First-principles data

B₄N₄H₃F₃ (#146) / r²SCAN+rVV10 / conventional cell volume (hexagonal axes, Z = 3): 372.5 Å³
CsInCl₃ (#87) / revTPSS / conventional cell volume (Z = 20): 3282 Å³ / volume per atom: 32.82 Å³
Lu₂ZnSi₂ (#71) / hybrid DFT (HSE06) / conventional cell volume (Z = 2): 192.2 Å³
KYIn₂I₅Cl (#1) / DFT (LDA) / conventional cell volume: 392.7 Å³ / number of atoms in the cell: 10
Gd₂ONF (#156) / DFT (r2SCAN) / conventional cell volume: 72.60 Å³ / number of formula units Z: 1 / volume per atom: 14.52 Å³
AgCuIn2S4 (P1) / DFT (r2SCAN) / conventional cell volume: 365.3 Å³ / number of atoms in the cell: 16 / volume per atom: 22.83 Å³
Y₃PtCd₂ (#164) / SevenNet-0 (machine-learned potential) / conventional cell volume (6 atoms): 147.3 Å³
B₆Sb (#166) / DFT (r2SCAN) / conventional cell volume (hexagonal axes): 433.9 Å³ / number of formula units Z: 6